compound  symmetry  method  electron-phonon resistivity at 300 K (SOC included) [μΩ·cm]  electron MFP at 300 K, SOC included [nm]
Sc2HfTaOs4  P4/mmm  phonons alone in PBEsol, at 300 K, with spin-orbit coupling  5.03  35.6